First-principles data

FrAgZrSe3 [Cmcm, #63] was studied in r2SCAN+rVV10, where its quadrupole coupling size (Zr) equals 17.9 MHz and its highest NQR line (Zr) equals 5.28 MHz. Within r2SCAN, Zr2VGe2 [P4/mbm, #127] is found to have a quadrupole coupling size (V) of 0.714 MHz, a highest NQR line (V) of 0.142 MHz, a field gradient Vzz (Ge) of 7.91 ×10²¹ V/m², a field gradient's asymmetry (Ge) of 0.33, a quadrupole coupling size (Ge) of 37.5 MHz and a highest NQR line (Ge) of 6.20 MHz. BiScO3 [R3c, #161] was studied in r2SCAN, where its quadrupole coupling size (Sc) equals 12.3 MHz, its highest NQR line (Sc) equals 2.63 MHz, its field gradient Vzz (O) equals 4.82 ×10²¹ V/m², its field gradient's asymmetry (O) equals 0.21, its quadrupole coupling size (O) equals 2.99 MHz and its highest NQR line (O) equals 0.888 MHz. Within r2SCAN, LaIrGa2 [P2_1/m, #11] is found to have a quadrupole coupling size (Ga) of 26.4 MHz and a highest NQR line (Ga) of 13.4 MHz. Within r2SCAN, ZrPd9In2 [P4/mmm, #123] is found to have a quadrupole coupling size (In) of 12.4 MHz and a highest NQR line (In) of 2.07 MHz. CsBiMgTe3 [P2_1/m, #11] was studied in r2SCAN+rVV10, where its quadrupole coupling size (Bi) equals 93.7 MHz, its highest NQR line (Bi) equals 15.6 MHz, its field gradient Vzz (Mg) equals -0.48 ×10²¹ V/m², its field gradient's asymmetry (Mg) equals 0.94, its quadrupole coupling size (Mg) equals 2.31 MHz and its highest NQR line (Mg) equals 0.617 MHz. Within r2SCAN, SrNiCu2 [R-3m] is found to have a quadrupole coupling size (Ni) of 3.77 MHz, a highest NQR line (Ni) of 1.89 MHz, a field gradient Vzz (Cu) of 5.37 ×10²¹ V/m², a field gradient's asymmetry (Cu) of 0.00, a quadrupole coupling size (Cu) of 28.6 MHz and a highest NQR line (Cu) of 14.3 MHz. Within r2SCAN+rVV10, Cs2CaAt2Cl2 [I4/mmm] is found to have a quadrupole coupling size (Cl) of 8.04 MHz and a highest NQR line (Cl) of 4.06 MHz. HfMnAl2 [Cmcm, #63] was studied in r2SCAN, where its quadrupole coupling size (Mn) equals 31.3 MHz, its highest NQR line (Mn) equals 8.37 MHz, its field gradient Vzz (Al) equals 1.74 ×10²¹ V/m², its field gradient's asymmetry (Al) equals 0.08, its quadrupole coupling size (Al) equals 6.18 MHz and its highest NQR line (Al) equals 1.85 MHz. Within r2SCAN, Ca2InGa [P4/mmm] is found to have a quadrupole coupling size (In) of 42.7 MHz, a highest NQR line (In) of 7.12 MHz, a field gradient Vzz (Ga) of 0.93 ×10²¹ V/m², a field gradient's asymmetry (Ga) of 0.00, a quadrupole coupling size (Ga) of 3.86 MHz and a highest NQR line (Ga) of 1.93 MHz. La2Rh3ZnAs4 [P-4m2] was studied in r2SCAN, where its quadrupole coupling size (Zn) equals 2.59 MHz and its highest NQR line (Zn) equals 0.778 MHz. ScSbTe3 [Pnma] was studied in r2SCAN+rVV10, where its quadrupole coupling size (Sb) equals 148 MHz and its highest NQR line (Sb) equals 43.8 MHz. Within r2SCAN+rVV10, CsLuCuTe3 [P2_1/m, #11] is found to have a quadrupole coupling size (Lu) of 443 MHz, a highest NQR line (Lu) of 92.7 MHz, a field gradient Vzz (Cu) of 2.98 ×10²¹ V/m², a field gradient's asymmetry (Cu) of 0.95, a quadrupole coupling size (Cu) of 15.8 MHz and a highest NQR line (Cu) of 9.03 MHz. NaCu(SO4)F [C2/c] was studied in r2SCAN+U, where its quadrupole coupling size (Cu) equals 112 MHz, its highest NQR line (Cu) equals 56.9 MHz, its field gradient Vzz (S) equals 2.02 ×10²¹ V/m², its field gradient's asymmetry (S) equals 0.53, its quadrupole coupling size (S) equals 3.39 MHz and its highest NQR line (S) equals 1.77 MHz. BaCuTiS3 [Cmcm, #63] was studied in r2SCAN, where its quadrupole coupling size (Cu) equals 1.61 MHz, its highest NQR line (Cu) equals 0.812 MHz, its field gradient Vzz (Ti) equals 5.43 ×10²¹ V/m², its field gradient's asymmetry (Ti) equals 0.87, its quadrupole coupling size (Ti) equals 32.4 MHz and its highest NQR line (Ti) equals 6.38 MHz. Within r2SCAN, Ni3Zn2Ge [Cmmm] is found to have a quadrupole coupling size (Ge) of 18.4 MHz and a highest NQR line (Ge) of 3.01 MHz. Within r2SCAN, ScZr2Ni3Al3 [Amm2, #38] is found to have a quadrupole coupling size (Zr) of 15.2 MHz and a highest NQR line (Zr) of 4.34 MHz. Within r2SCAN, Ba2VO4Cl [Pbcm, #57] is found to have a quadrupole coupling size (Cl) of 3.55 MHz and a highest NQR line (Cl) of 1.84 MHz. MnNiAs [Pnma, #62] was studied in r2SCAN, where its quadrupole coupling size (Ni) equals 5.35 MHz, its highest NQR line (Ni) equals 2.68 MHz, its field gradient Vzz (As) equals 2.86 ×10²¹ V/m², its field gradient's asymmetry (As) equals 0.20, its quadrupole coupling size (As) equals 21.5 MHz and its highest NQR line (As) equals 10.8 MHz. Na2Mn2VSe6 [C2/m, #12] was studied in r2SCAN, where its quadrupole coupling size (Mn) equals 6.64 MHz, its highest NQR line (Mn) equals 1.94 MHz, its field gradient Vzz (V) equals -2.11 ×10²¹ V/m², its field gradient's asymmetry (V) equals 0.82, its quadrupole coupling size (V) equals 2.65 MHz and its highest NQR line (V) equals 0.528 MHz. Within r2SCAN, NaPuBe2H8 [P-3, #147] is found to have a quadrupole coupling size (Be) of 0.426 MHz and a highest NQR line (Be) of 0.213 MHz. Within r2SCAN, Ir2PdZn6 [P-31m, #162] is found to have a quadrupole coupling size (Zn) of 10.3 MHz and a highest NQR line (Zn) of 2.82 MHz. marcasite-type RuAs2 [Pnnm] was studied in r2SCAN, where its quadrupole coupling size (As) equals 138 MHz and its highest NQR line (As) equals 72.3 MHz. CsCuHfTe3 [P2_1/m, #11] was studied in r2SCAN+rVV10, where its quadrupole coupling size (Cu) equals 11.1 MHz, its highest NQR line (Cu) equals 5.53 MHz, its field gradient Vzz (Hf) equals -9.52 ×10²¹ V/m², its field gradient's asymmetry (Hf) equals 0.05, its quadrupole coupling size (Hf) equals 776 MHz and its highest NQR line (Hf) equals 166 MHz.